Simulation summary

| Formula | Space group | Method | Result |
|---|---|---|---|
| LaGe₃N₅ | P2₁2₁2₁ | r2SCAN meta-GGA | mean Bader charge (La) 2.08 e; mean Bader charge (Ge) 2.09 e; mean Bader charge (N) -1.67 e |
| KInMo2O8 | Pnma | r2SCAN meta-GGA | mean Bader charge (K) 0.90 e; mean Bader charge (In) 2.11 e; mean Bader charge (Mo) 2.74 e; mean Bader charge (O) -1.06 e |
| La₃Pd₅Si | Imma | r2SCAN meta-GGA | mean Bader charge (La) 1.48 e; mean Bader charge (Pd) -0.93 e; mean Bader charge (Si) 0.21 e |
| Tl₂In₃I₅ | C2/m | r²SCAN+rVV10 | mean Bader charge (Tl) 0.58 e; mean Bader charge (In) 0.63 e; mean Bader charge (I) -0.61 e |
| ZrAuIn₂ | P4/mmm | r2SCAN meta-GGA | mean Bader charge (Zr) 1.36 e; mean Bader charge (Au) -1.18 e; mean Bader charge (In) -0.09 e |
| Sc₆RuPd | I4/mmm | r2SCAN meta-GGA | mean Bader charge (Sc) 0.75 e; mean Bader charge (Ru) -2.50 e; mean Bader charge (Pd) -2.03 e |
| RbTlF₄ | Pbcm | r2SCAN meta-GGA | mean Bader charge (Rb) 0.92 e; mean Bader charge (Tl) 1.93 e; mean Bader charge (F) -0.71 e |
| Cu₈Si | I4/mmm | r2SCAN meta-GGA | mean Bader charge (Cu) -0.01 e; mean Bader charge (Si) 0.09 e |
| Mg₂AgBi | P4/mmm | r2SCAN meta-GGA | mean Bader charge (Mg) 1.51 e; mean Bader charge (Ag) -1.93 e; mean Bader charge (Bi) -1.10 e |
| Sr8AuN2 | C2/m | r²SCAN+rVV10 | mean Bader charge (Sr) 0.77 e; mean Bader charge (Au) -1.99 e; mean Bader charge (N) -2.10 e |
| Na2Mg(PO4)F | Pbcn | r2SCAN meta-GGA | mean Bader charge (Na) 0.89 e; mean Bader charge (Mg) 1.78 e; mean Bader charge (P) 3.88 e; mean Bader charge (O) -1.63 e; mean Bader charge (F) -0.90 e |
| NaAg₂ZnF₆ | P2₁/c | r2SCAN meta-GGA | mean Bader charge (Na) 0.90 e; mean Bader charge (Ag) 1.04 e; mean Bader charge (Zn) 1.51 e; mean Bader charge (F) -0.75 e |
| KTaSi₃O₉ | P-6c2 | r2SCAN meta-GGA | mean Bader charge (K) 0.91 e; mean Bader charge (Ta) 3.16 e; mean Bader charge (Si) 3.34 e; mean Bader charge (O) -1.56 e |
| Ti₃Nb₂Al₃ | Immm | r2SCAN meta-GGA | mean Bader charge (Ti) 0.81 e; mean Bader charge (Nb) -0.18 e; mean Bader charge (Al) -0.69 e |
| Cu₂NiSe₄ | P-1 | r2SCAN meta-GGA | mean Bader charge (Cu) 0.48 e; mean Bader charge (Ni) 0.55 e; mean Bader charge (Se) -0.38 e |
| Y8Sc | I4/mmm | r2SCAN meta-GGA | mean Bader charge (Y) 0.06 e; mean Bader charge (Sc) -0.24 e |